First-principles data

Task: estimate the r²SCAN result for Fe₂RuGe₇ (I4/mmm, tetragonal).
Answer: net magnetization 0.0 μB per atom

Q: What does r²SCAN give for CaRu(PO₄)₂ (C2/m, monoclinic)?
A: The max. atomic-sphere spin moment m_s is 1.09 μB.

Q: What does r2SCAN+rVV10 give for Rb₂CaYbBi₂ (P-4m2, tetragonal)?
A: The incompressibility is 19 GPa.

Q: What does r²SCAN give for the (1 1 -1) surface of CsSb₂F₇ (C2/c, monoclinic) (outermost layer F, subsurface F)?
A: The F surface-atom displacement along the outward normal, referenced to the slab center is -0.12 Å.

Task: estimate the r2SCAN+U result for Fr₂Pu₃O₈(TeO₃)₂ (P-1, triclinic).
Answer: mean Fr Bader volume 42.2 Å3, mean Pu Bader volume 14.1 Å3, mean Te Bader volume 23.8 Å3 and mean O Bader volume 16.4 Å3

Task: estimate the r²SCAN result for orthorhombic Pr₂SiO₄Te (at 300 K).
Answer: cubic anharmonic force as a percentage of the harmonic force at classical thermal displacements 15, Γ_4ph as a percentage of Γ_total for heat-carrying phonons 9 and percentage contribution of tunneling to thermal conductivity 8

Task: estimate the r²SCAN result for Fe2As3Se (Pm).
Answer: elastic shear modulus 93.3 GPa, Young's modulus 219 GPa, Poisson's ratio (μ) 0.17, density ρ 7.31 g/cm3, bulk modulus (K) 99.8 GPa and universal anisotropy index A^U 1.7

Task: estimate the r2SCAN with spin–orbit coupling result for AgMgCr₄Se₈ (F-43m, cubic).
Answer: μ_orb of Ag (spins ∥ a) 0.004 μB and μ_orb of Cr (spins ∥ a) -0.009 μB